First-principles data

We ran DFT (r2SCAN) on ScCoSb (F$\bar{4}$3m, #216) and found that its net magnetic moment per formula unit is 0.00 μB.
When MgPtTeO$_6$ (P321, #150) is calculated with hybrid DFT (HSE06), the net magnetic moment per formula unit is 0.00 μB.
We ran DFT (r2SCAN) on NpOsPN (P4/nmm, #129) and found that its net magnetic moment per formula unit is 2.89 μB.
We ran r²SCAN+rVV10 on Mn$_4$C$_2$PSe (P$\bar{6}$m2, #187) (remark: another spin order may be lower) and found that its net magnetic moment per formula unit is 10.55 μB.
When LaTiTaO$_6$ (P312, #149) is calculated with DFT-PBE, the net magnetic moment per formula unit is 0.00 μB.
We ran r²SCANh on PbCuO$_2$Br (Cmcm, #63) and found that its net magnetic moment per formula unit is 0.00 μB.
When Hf2Ir2Co2ZnIn (P-4m2) is calculated with PBEsol+SOC (remark: other calculations of this phase find no net moment), the net magnetic moment per formula unit is 1.10 μB.
When tetragonal La2CoO4 (I4/mmm) is calculated with MS1 (remark: doubtful: the run may have ended in a false, metastable or unconverged electronic or spin state; other calculations of this phase find no net moment), the net magnetic moment per formula unit is 1.00 μB.
When Li2MnCrO4 (C2/c) is calculated with DFT (r2SCAN), the net magnetic moment per formula unit is 0.00 μB.
When PrGd7Ga8O24 (Cm) is calculated with DFT (r2SCAN) (remark: 4f moments left out; the magnetic order is undecided), the net magnetic moment per formula unit is 7.00 μB.
We ran DFT (r2SCAN) on NaCuTe (P-43m) and found that its net magnetic moment per formula unit is 0.00 μB.
When CrFeCo$_4$Al$_2$ (R$\bar{3}$m, #166) is calculated with DFT (r2SCAN), the net magnetic moment per formula unit is 8.06 μB.
We ran DFT (r2SCAN) on Sr$_2$InAl$_3$ (Cm, #8) and found that its net magnetic moment per formula unit is 0.00 μB.
When HfMoO$_4$ (C2/m, #12) is calculated with r²SCAN+U, the net magnetic moment per formula unit is 0.00 μB.
When Zr$_2$N (P$\bar{3}$1m, #162) is calculated with DFT (r2SCAN), the net magnetic moment per formula unit is 0.00 μB.
We ran HSEsol on YRu3AlSb (P-6m2) (remark: another spin order may be lower) and found that its net magnetic moment per formula unit is 1.23 μB.